First-principles data

double perovskite barium indium niobate, conduction electrons
functional: HSE06 + SOC
maximum S²σ/τ at 300 K: 27 ×10¹⁰ W/(m K² s)
maximum S²σ/τ at 600 K: 42 ×10¹⁰ W/(m K² s)
maximum S²σ/τ at 900 K: 48 ×10¹⁰ W/(m K² s)